Simulation summary

[r2SCAN+SOC] KNbPSe5 [C2/m]: r2SCAN gap with the coupling = 0.65 eV
[r2SCAN+SOC] Ba3BP3O12 [Ibca]: r2SCAN gap with the coupling = 5.80 eV
[r2SCAN+SOC] C2H9N2O5PTi [P21/c]: r2SCAN gap with the coupling = 3.73 eV
[r2SCAN+SOC] CuAgBa2Te2F2 [P-4m2]: r2SCAN gap with the coupling = 1.60 eV